Simulation summary

Calculations on a dilute Cu impurity in intermetallic W4Re (I4/m) with r2SCAN yield a heat of solution of Cu of 0.93 eV, a heat of solution of Cu at saturation of 0.93 eV, a change of volume by one atom of Cu of -3.1 Å³ and an excess of the heat at saturation over that from the element of 0.00 eV.